{"formula": "AgSbCl4", "sg": "C2/m", "xc": "PET-OMAD-S+D3(BJ) (machine-learned potential)", "unit cell volume [Å³]": 296.8, "number of atoms in the cell": 12}
{"formula": "TaTi3Zn2Si2", "sg": "Cmcm", "xc": "PBEsol", "unit cell volume [Å³]": 467.7, "number of formula units Z": 4}
{"formula": "FeCoSn", "sg": "P63/mmc", "xc": "r2SCAN", "unit cell volume [Å³]": 85.82, "number of formula units Z": 2, "volume per atom [Å³]": 14.30}
{"formula": "Al4P3As", "sg": "R3m", "xc": "PBEsol", "unit cell volume (hexagonal axes) [Å³]": 505.3, "number of atoms in the cell": 24}
{"formula": "Cs3AgGe4", "sg": "Pmmn", "xc": "LDA", "unit cell volume (16 atoms) [Å³]": 530.1}
{"formula": "CdHg3Br8", "sg": "Pmm2", "xc": "MACE-MPA-0+D3(BJ) (machine-learned potential)", "unit cell volume [Å³]": 399.8, "number of formula units Z": 1}
{"formula": "K2SeS2O6", "sg": "P21/c", "xc": "r2SCAN", "unit cell volume [Å³]": 817.1, "number of atoms in the cell": 44, "volume per atom [Å³]": 18.57}
{"formula": "Fe5Pd", "sg": "P4/mmm", "xc": "r2SCAN", "unit cell volume [Å³]": 74.82, "number of formula units Z": 1, "volume per atom [Å³]": 12.47}